Simulation summary

With PET-MAD-S 1.6 (machine-learned potential), we obtain for monoclinic Ti2NbHfN2 [Pm] a lowest optical phonon at the zone centre (negative if imaginary) of 115.9 cm⁻¹. With r2SCAN meta-GGA, we obtain for cubic TcReTi2 [Fm-3m] a formation energy of -0.48 eV/atom. Calculations on cubic AlNi4U [F-43m] (biaxial ε∥ = +1%, (001) plane) with DFT (PBEsol) yield a lowest optical phonon at the zone centre (negative if imaginary) of -52.19 cm⁻¹. Calculations on orthorhombic CrVB4 [Pmma] (lattice fixed to that of VWB4) with MACE-MPA-0 (machine-learned potential) yield a shear modulus (Hill average) of 169.7 GPa, a Young's modulus (Hill average) of 394.0 GPa, a Poisson's ratio (Hill average) of 0.161, a longitudinal speed of sound in a polycrystal of 9.291 km/s, a transverse speed of sound in a polycrystal of 5.905 km/s and an elastic Debye temperature of 954.2 K. Calculations on non-crystalline (HfO2)0.405(SiO2)0.405(Ta2O5)0.19 with r2SCAN+rVV10 (remark: a learned potential made the glass) yield a density of 6.151 g/cm³, a Young's modulus of 86.974 GPa, a mean coordination of the cations of 5.142, a mean bond length of 1.915 Å and a formation energy of -3.200 eV/atom. Calculations on monoclinic Al2Zn5Ag4 [P2/m] with r2SCAN meta-GGA yield a unscreened plasma energy of free electrons of 6.09 eV, a least unscreened plasma energy over polarisations of 5.95 eV, a lowest plasmon of 11.52 eV, a plasmonic quality −ε1/ε2 at 633 nm of 0.78, a sunlight absorbed by an opaque piece of 23 % and a daylight through a 10 nm film of 15 %. With DFT (PBEsol), we obtain for orthorhombic InLu2F7 [Cmmm] a median energy of the optical transitions of 9.638 eV. With DFT (PBEsol), we obtain for 2H-AgNiO2 [P63/mmc] a current weighted mean free path at 300 K of 1.6 nm and a currents spin polarisation towards the majority of 0.0 %. With r2SCAN+U, we obtain for the monoclinic CrLaO4(011) surface [P21/c] (O termination above O and LaCr, from the bulk band edges) a surface ionization energy of 5.39 eV. Calculations on triclinic Sc2BaTe4O12 [P-1] with HSEsol yield a calculated smallest direct gap of 4.886 eV. With r2SCAN+SOC, we obtain for Sn_Mg in cubic PtMgBa2O6 [Fm-3m] (1/4 substitution) a substitution energy of 0.75 eV. With r2SCAN+SOC, we obtain for orthorhombic ZnSiN2 [Pna21] a r2SCAN gap with the coupling of 3.87 eV. Calculations on orthorhombic Bi2AlNaCs2 [Ibam] with r2SCAN shifted to the HSE06 gap+SOC yield a calculated onset above band gap of 0.26 eV, an onset of direct absorption at 10 per μm of 1.69 eV, a direct absorption at 589 nm of 23 per μm and an efficiency of an ideal solar cell 0.5 μm thick by direct absorption of 18.9 %. Calculations on Mg2Cd2Se3S [Imm2] with mBJ yield a hole mass (harmonic mean over directions) of 0.499 m_e. Calculations on orthorhombic La3IO8 [Cmcm] with r2SCAN meta-GGA yield a hole mass (along b) of 1.6 m_e, a hole mass (along a) of 2.6 m_e and a hole mass (along c) of 5.9 m_e. Calculations on monoclinic C10H10Cl4OTi2 [P21/c] with r2SCAN+rVV10 yield a field gradient Vzz (Ti) of -3.67 ×10²¹ V/m², a field gradient's asymmetry (Ti) of 0.31, a quadrupole coupling size (Ti) of 21.9 MHz, a highest NQR line (Ti) of 4.65 MHz, a field gradient Vzz (O) of -3.40 ×10²¹ V/m² and a field gradient's asymmetry (O) of 0.48.